With r2SCAN, we obtain for Al$_3$RuO$_6$ (0001) (space group R3, No. 146) (remark: may be polar) a specific surface energy of 1.73 J/m^2.

Calculations on the (911) surface of Zn2SnSb2 (space group C2/m) with r2SCAN+rVV10 yield a specific surface energy of 0.64 J/m^2.

Calculations on CaY$_3$CuAu$_3$Si$_4$ (0001) (space group P6$_3$/mmc, No. 194) with r2SCAN yield a specific surface energy of 1.59 J/m^2.

Calculations on the (010) surface of Rb2H2Te (space group C2/c) (11.8 Å film) with PBEsol yield a specific surface energy of 0.19 J/m^2.

With r2SCAN, we obtain for BiSc$_7$In$_8$Se$_{16}$ (001) (space group C2/m, No. 12) a specific surface energy of 0.10 J/m^2.

Calculations on Pd$_3$Ni$_3$Ge$_2$Si (10$\bar{1}$0) (space group P$\bar{6}$2m, No. 189) (d$_{slab}$ = 16.1 Å) with SevenNet-0 (machine-learned potential) yield a specific surface energy of 1.20 J/m^2.

With r2SCAN, we obtain for neodymium ferrite (120) (space group Pnma, No. 62) a specific surface energy of 1.38 J/m^2.

With LDA, we obtain for B27-titanium monoboride (110) (d$_{slab}$ = 8.1 Å) (remark: doubtful: it includes the strain energy of another functional's geometry) a specific surface energy of 3.59 J/m^2.

With r2SCAN, we obtain for Ni$_3$VTe$_2$Se$_2$ (110) (space group Cmm2, No. 35) (terminated by half a layer of Ni over Te) a specific surface energy of 0.20 J/m^2.

With r2SCAN+rVV10, we obtain for strontium nickelate (10$\bar{1}$) (space group C2/c, No. 15) (non-spin-polarized) a specific surface energy of 1.15 J/m^2.

Calculations on CsOH·2H$_2$O (100) (space group Pca2$_1$, No. 29) (terminated by OH over H and OH) with r2SCAN yield a specific surface energy of 0.29 J/m^2.

Calculations on MnPdF$_6$ (10$\bar{1}$1) (space group R$\bar{3}$, No. 148) (terminated by half a layer of Mn over F) with r2SCAN+U yield a specific surface energy of 0.79 J/m^2.

Calculations on the (001) surface of Li3Pb2Lu3Te8 (space group P2/m) with r2SCAN+rVV10 yield a specific surface energy of 0.41 J/m^2.

Calculations on HfNi$_2$Te$_3$ (001) (space group C2/m, No. 12) (d$_{slab}$ = 7.1 Å) with PBEsol yield a specific surface energy of 0.48 J/m^2.

Calculations on SrCa$_2$PSI (01$\bar{1}$3) (space group P3m1, No. 156) with r2SCAN yield a specific surface energy of 0.46 J/m^2.

With r2SCAN, we obtain for Cu$_5$S$_2$Cl$_3$ (110) (space group C2, No. 5) (remark: perhaps lowered by a distortion) a specific surface energy of 0.26 J/m^2.

Calculations on Hf$_6$TcFe$_5$ (110) (space group Immm, No. 71) (non-spin-polarized) with r2SCAN yield a specific surface energy of 2.85 J/m^2.

With PET-OMat-S (machine-learned potential), we obtain for Co$_2$Pd$_3$Ni$_4$ (001) (space group C2/m, No. 12) (d$_{slab}$ = 5.5 Å) a specific surface energy of 1.96 J/m^2.

With r2SCAN, we obtain for the (100) surface of Sc3AgN (space group C2/c) a specific surface energy of 1.42 J/m^2.

Calculations on NaTi$_9$Ta$_4$NS$_{25}$ (0001) (space group P3, No. 143) with r2SCAN yield a specific surface energy of 0.06 J/m^2.

Calculations on LaRhSi (001) (space group P2$_1$3, No. 198) (d$_{slab}$ = 9.5 Å) with HSE12s+SOC (remark: doubtful: it includes the strain energy of another functional's geometry) yield a specific surface energy of 1.46 J/m^2.

Calculations on the (010) surface of Ga2TaSbO8 (space group Cmmm) (ending in 2 O over Ga2TaSbO4) with r2SCAN yield a specific surface energy of 0.50 J/m^2.

Calculations on the (310) surface of HgCd4Te5 (space group I-4) with r2SCAN+rVV10 yield a specific surface energy of 0.43 J/m^2.

Calculations on Sr$_2$MgMn$_2$P$_2$O$_2$ (01$\bar{1}$2) (space group P$\bar{3}$m1, No. 164) with r2SCAN yield a specific surface energy of 0.90 J/m^2.